## B2 HfRu (#221), (111) surface plane, terminated by half a layer of Ru over Hf
r2SCAN results
shift of the outer Ru atoms toward the vacuum, relative to the slab midplane: -0.37 angstrom

## Ta3In intermetallic (#123)
r2SCAN results
ratio of absorption cross-section to particle volume for a small sphere suspended in water at wavelengths of 400 to 700 nm: 11 μm²/μm³
ratio of absorption cross-section to particle volume for a small sphere suspended in water at wavelengths of 700 to 1350 nm: 3.8 μm²/μm³